First-principles data

r2SCAN run on tetragonal TaNb4Rh5 (P4/mmm, no. 123) finished: Drude plasma frequency = 6.97 eV, RMS Fermi velocity = 6.12 ×10⁵ m/s, product of electrical resistivity ρ and carrier mean free path λ = 6.55 ×10⁻¹⁶ Ω m², smallest intraband plasma frequency = 6.69 eV, plasma frequency along the direction where it is highest = 7.11 eV, figure of merit ρλ along the optimal transport axis = 6.07 ×10⁻¹⁶ Ω m²